Al₃PdZr₃Ge₂ [P-62m] | r2SCAN | optical absorption per unit volume of a small spherical particle in water between 400 and 700 nm 12 μm²/μm³ | optical absorption per unit volume of a small spherical particle in water between 700 and 1350 nm 4.4 μm²/μm³
Ru2SiS4 [Fd-3m] | r2SCAN | volume per atom 16.9 Å^3/atom